Within HSE06, a random alloy of Gd0.875Y0.125AlO3 (Pnma) is found to have a calculated VBM–CBM gap of 6.87 eV.
Within HSE06, C10H14CoN4O8 (P-1) is found to have a calculated VBM–CBM gap of 3.07 eV.
Within r2SCAN+rVV10, TaCoCu4 (F-43m) is found to have a calculated VBM–CBM gap of 0.00 eV.
Within PBEsol, BeIn2SiN4 (I-42m) is found to have a calculated VBM–CBM gap of 1.30 eV.
Within r²SCAN, Ga2PtSiSr (Imm2) is found to have a calculated VBM–CBM gap of 0.00 eV.
InPd4Sc5 (P4/mmm) was studied in r²SCAN, where its calculated VBM–CBM gap equals 0.00 eV.
U2AsON (P3m1) was studied in HSE06, where its calculated VBM–CBM gap equals 0.59 eV.
Nb3S2 (I4/mmm) was studied in r²SCAN, where its calculated VBM–CBM gap equals 0.00 eV.